r2SCAN meta-GGA predicts that CuSe2 in Pnnm has an avg. Bader charge (Cu) of 0.53 e and an avg. Bader charge (Se) of -0.27 e.

r2SCAN+U gives tetragonal MoFr$_2$F$_5$ in P4/mmm an avg. Bader charge (Fr) of 0.94 e, an avg. Bader charge (Mo) of 2.14 e and an avg. Bader charge (F) of -0.81 e.

r2SCAN+rVV10 predicts that monoclinic C$_2$H$_8$Li$_2$N$_8$O$_8$ in C2/c has an avg. Bader charge (Li) of 0.91 e, an avg. Bader charge (C) of 1.55 e, an avg. Bader charge (O) of -0.93 e, an avg. Bader charge (N) of -0.31 e and an avg. Bader charge (H) of 0.62 e.

r2SCAN+rVV10 predicts that monoclinic NbTaSe$_4$ in C2/m has an avg. Bader charge (Ta) of 1.72 e, an avg. Bader charge (Nb) of 1.58 e and an avg. Bader charge (Se) of -0.83 e.

r2SCAN meta-GGA gives KNa3TcO5 in C2/m an avg. Bader charge (K) of 0.85 e, an avg. Bader charge (Na) of 0.87 e, an avg. Bader charge (Tc) of 2.42 e and an avg. Bader charge (O) of -1.18 e.

r2SCAN meta-GGA gives cubic Mg$_4$ScBa in F$\bar{4}$3m an avg. Bader charge (Ba) of 0.85 e, an avg. Bader charge (Sc) of 0.77 e and an avg. Bader charge (Mg) of -0.40 e.

r2SCAN meta-GGA predicts that Ti4Al2ON in P-3m1 has an avg. Bader charge (Ti) of 1.24 e, an avg. Bader charge (Al) of -0.82 e, an avg. Bader charge (O) of -1.47 e and an avg. Bader charge (N) of -1.87 e.

r2SCAN+rVV10 gives tetragonal Bi$_2$InLa in P4/mmm an avg. Bader charge (La) of 1.41 e, an avg. Bader charge (In) of -0.10 e and an avg. Bader charge (Bi) of -0.65 e.

r2SCAN meta-GGA predicts that Ca3ScSe4 in Cmmm has an avg. Bader charge (Ca) of 1.46 e, an avg. Bader charge (Sc) of 1.68 e and an avg. Bader charge (Se) of -1.51 e.

r2SCAN meta-GGA gives monoclinic InIr$_2$Ca$_2$Ge$_3$ in Cm an avg. Bader charge (Ca) of 1.39 e, an avg. Bader charge (Ir) of -1.37 e, an avg. Bader charge (In) of 0.17 e and an avg. Bader charge (Ge) of -0.07 e.

r2SCAN+rVV10 predicts that rhombohedral GdFrSe$_2$ in R$\bar{3}$m has an avg. Bader charge (Fr) of 0.78 e, an avg. Bader charge (Gd) of 1.88 e and an avg. Bader charge (Se) of -1.33 e.

r2SCAN+rVV10 predicts that orthorhombic BeLaRbSe$_3$ in Cmcm has an avg. Bader charge (Rb) of 0.82 e, an avg. Bader charge (La) of 1.85 e, an avg. Bader charge (Be) of 1.61 e and an avg. Bader charge (Se) of -1.42 e.

r2SCAN meta-GGA predicts that MoMnAlC in P-3m1 has an avg. Bader charge (Mo) of 0.24 e, an avg. Bader charge (Mn) of 0.56 e, an avg. Bader charge (Al) of 0.60 e and an avg. Bader charge (C) of -1.39 e.

r2SCAN meta-GGA predicts that tetragonal Zn$_3$Cu$_{12}$Mn in P4/mmm has an avg. Bader charge (Mn) of 0.69 e, an avg. Bader charge (Cu) of -0.11 e and an avg. Bader charge (Zn) of 0.23 e.

r2SCAN+rVV10 gives monoclinic Sc$_5$KSe$_8$ in C2/m an avg. Bader charge (K) of 0.87 e, an avg. Bader charge (Sc) of 1.79 e and an avg. Bader charge (Se) of -1.23 e.

r2SCAN+rVV10 gives AgIn2Po3I in Cm an avg. Bader charge (Ag) of 0.11 e, an avg. Bader charge (In) of 0.69 e, an avg. Bader charge (Po) of -0.35 e and an avg. Bader charge (I) of -0.43 e.

r2SCAN meta-GGA gives monoclinic LiNa$_2$K$_3$TeO$_6$ in Cc an avg. Bader charge (K) of 0.83 e, an avg. Bader charge (Na) of 0.86 e, an avg. Bader charge (Li) of 0.88 e, an avg. Bader charge (Te) of 3.31 e and an avg. Bader charge (O) of -1.40 e.

r2SCAN meta-GGA predicts that monoclinic Sn$_4$Ga$_2$In$_3$ in C2/c has an avg. Bader charge (In) of 0.17 e, an avg. Bader charge (Ga) of -0.08 e and an avg. Bader charge (Sn) of -0.09 e.

r2SCAN+U gives monoclinic CrMn$_2$Na$_2$O$_6$ in C2 an avg. Bader charge (Na) of 0.88 e, an avg. Bader charge (Mn) of 1.88 e, an avg. Bader charge (Cr) of 1.84 e and an avg. Bader charge (O) of -1.23 e.

r2SCAN+rVV10 predicts that monoclinic TlFr$_5$Br$_6$ in C2/m has an avg. Bader charge (Fr) of 0.84 e, an avg. Bader charge (Tl) of 0.69 e and an avg. Bader charge (Br) of -0.81 e.

r2SCAN meta-GGA gives trigonal RhLi$_2$K$_3$F$_9$ in P$\bar{3}$m1 an avg. Bader charge (K) of 0.90 e, an avg. Bader charge (Li) of 0.91 e, an avg. Bader charge (Rh) of 1.98 e and an avg. Bader charge (F) of -0.72 e.

r2SCAN meta-GGA gives YCuOSe in P4/nmm an avg. Bader charge (Y) of 2.16 e, an avg. Bader charge (Cu) of 0.35 e, an avg. Bader charge (O) of -1.42 e and an avg. Bader charge (Se) of -1.09 e.

r2SCAN meta-GGA predicts that orthorhombic Pt$_3$Nb$_5$ in Cmmm has an avg. Bader charge (Nb) of 0.82 e and an avg. Bader charge (Pt) of -1.36 e.

r2SCAN meta-GGA gives orthorhombic CuNi$_5$ in Amm2 an avg. Bader charge (Ni) of -0.01 e and an avg. Bader charge (Cu) of 0.03 e.